compound  space group  case  method  remark  result
cubic Ti₃MnFe₂N  Fd3̄m  (100) surface  r2SCAN meta-GGA  -  surface energy 2.79 J/m2
orthorhombic BaCaMgAsP  Cmc2₁  terbium substitutional on calcium  HSE06 hybrid DFT  further charges may be stable; 4f levels left out  transition level above valence band (+1/0) 1.29 eV; transition level below conduction band (+1/0) 0.02 eV
a-Ge₂₀Te₅₈Se₂₂  -  -  r2SCAN+rVV10  a learned potential made the glass; its conductivities tend to be high  Cahill-Pohl minimum thermal conductivity at 300 K 0.24 W/(m K); Cahill-Pohl minimum thermal conductivity at high temperature 0.24 W/(m K); longitudinal speed of sound 2.17 km/s; transverse speed of sound 1.19 km/s
cubic LuPd (110) on top of tetragonal V₈N (100)  -  -  r2SCAN+rVV10  -  work of separation 3.44 J/m²; shortest distance across 2.60 Å; contact potential -1.33 eV